## tetragonal Mg₄Ir in I4/m
DFT-r2SCAN results
D(EF): 0.35 per eV per atom

## Cr2CAs in P63/mmc
DFT-r2SCAN results
D(EF): 0.41 per eV per atom

## tetragonal Y₂ZrCu in P4/mmm
DFT-r2SCAN results
fractional change in magnetic moment per fractional change in volume: 8.84
inverse volume compressibility: 64.4 GPa

## triclinic MgZnCdS₃ in P1
DFT-r2SCAN results
softest optical mode frequency at q = 0 (negative if unstable): 54.78 cm^-1
mean electronic dielectric constant ε∞: 4.815
polarization-averaged long-wavelength refractive index: 2.194

## monoclinic Mg₈Pd₂Al in C2/m
DFT-r2SCAN results
cell volume per atom: 20.6 Å³ per atom

## Cu2RhTeO6 in P-1
DFT-r2SCAN results
hole band mass in a direction inclined at 11° to [100]: 2.7 m_e
effective mass of holes at 19° to the ab-plane normal: 6.5 m_e
hole effective mass at 21° from the b axis: 11 m_e

## hexagonal EuPt₄B in P6/mmm
DFT-r2SCAN results
real permittivity ε′ at 633 nm: -1.4
absorptive part ε2 of the complex permittivity for 633 nm light: 21

## cubic ScHfFeIr in F4̄3m
DFT-r2SCAN results
Fe-site μ_spin magnitude (incl. SOC): 1.27 μB